{"formula": "Li5 Sn2", "sg": "R-3m", "xc": "r2SCAN", "bare Drude plasma energy [eV]": 4.23, "smallest principal value of unscreened ħω_p [eV]": 3.87, "first (lowest) plasmon energy [eV]": 12.22, "solar absorptance αs (opaque) [%]": 54, "T_lum (film thickness 10 nm) [%]": 34, "width of the hyperbolic frequency range [eV]": 0.00}
{"formula": "Au3 Ga3 Sr1", "sg": "Pmmn", "xc": "r2SCAN", "bare Drude plasma energy [eV]": 4.90, "smallest principal value of unscreened ħω_p [eV]": 4.47, "first (lowest) plasmon energy [eV]": 12.92, "plasmonic quality factor −ε1/ε2 at 633 nm": 0.79, "solar absorptance αs (opaque) [%]": 31, "T_lum (film thickness 10 nm) [%]": 29}
{"formula": "Zr6NbBi2", "sg": "P-62m", "xc": "r2SCAN", "bare Drude plasma energy [eV]": 2.12, "smallest principal value of unscreened ħω_p [eV]": 2.06, "first (lowest) plasmon energy [eV]": 16.74, "plasmonic quality factor −ε1/ε2 at 633 nm": 0.06, "solar absorptance αs (opaque) [%]": 42, "T_lum (film thickness 10 nm) [%]": 22}
{"formula": "Ca1 Ga2 La1 Pd5", "sg": "P4/mmm", "xc": "r2SCAN", "bare Drude plasma energy [eV]": 4.25, "smallest principal value of unscreened ħω_p [eV]": 3.96, "first (lowest) plasmon energy [eV]": 10.95, "solar absorptance αs (opaque) [%]": 42, "T_lum (film thickness 10 nm) [%]": 25, "width of the hyperbolic frequency range [eV]": 0.00}